Calculated properties

## Sr-Zn compound SrZn2 (space group Imma), Zn vacancy diffusion, path: the easiest that leads in all three directions
r2SCAN on a learned potential's paths results
activation energy for migration in all three dimensions: 0.80 eV

## wolframite-type magnesium tungstate, Mg vacancy diffusion, ion charge: 2, path: the easiest that leads in all three directions
r2SCAN on a learned potential's paths results
activation energy for migration in all three dimensions: 2.28 eV